First-principles data

tetragonal Zr4CuP in P4/mcc, No. 124 (compare: mixture) was studied in RPBE against the same mixture relaxed again, where its energy in RPBE above the mixture of its competing phases equals 64 meV per atom.